Simulation summary

Calculations on Mg₁₄CoZn (Amm2) with DFT-r2SCAN yield a theoretical Eg of 0.0 eV.

Calculations on RhV3O9 (C2/c) with DFT-HSE06 yield a theoretical Eg of 2.2 eV.

With r2SCAN+D4, we obtain for Bi₂Sb₂Se₃ (R3̄m) (remark: without spin-orbit coupling) a theoretical Eg of 0.0 eV.

Calculations on KInO₂ (R3̄m) with r2SCAN+rVV10 yield a theoretical Eg of 2.9 eV.